Computed values

| Formula | Space group | System | Functional | Remark | Result |
|---|---|---|---|---|---|
| VAcLiN₃ | Cmcm | - | r²SCAN shifted to the HSE06 gap | - | real part of the refractive index for E ∥ a at 589 nm 3.48; n_b(589 nm) 3.08; refractive index n_c at 589 nm 3.65 |
| Ba₆AsP₂ | C2/m | - | r²SCAN+rVV10 | - | elastic modulus c11 17.7 GPa; elastic modulus c12 8.8 GPa; elastic modulus c13 12.2 GPa; elastic modulus c22 35.7 GPa; elastic modulus c23 7.4 GPa; elastic modulus c33 21.7 GPa |
| Ti4AsSe5 | C2/m | - | DFT (r2SCAN) | - | ρλ product along the least favorable axis 56.7 ×10⁻¹⁶ Ω m² |
| Chevrel phase Mo₆CeS₈ | - | at a temperature of 300 K | DFT (r2SCAN) | metallic, and in good metals electrons carry most of the heat; the lattice part leaves out scattering by electrons, so may be too high | phonon thermal conductivity in the a direction inside one 100 nm grain 2.1 W/mK; lattice thermal conductivity along the b axis within a single 100 nm grain 2.1 W/mK; intragrain lattice thermal conductivity along c for a grain size of 100 nm 2.8 W/mK |